Calculated properties

formula	symmetry	method	conventional cell volume [Å³]	number of formula units Z	volume per atom [Å³]
Be2B3	I-4	PBE	206.4	6	6.880